cubic NiFe4Zr (F-43m) by r2SCAN → unit cell volume (Z = 4) 319.2 Å³